First-principles data

Calculations on Ta2NbWSe8 (space group Pmm2) with r2SCAN+rVV10 yield a unit cell volume of 264.4 Å³ and a number of atoms in the cell of 12.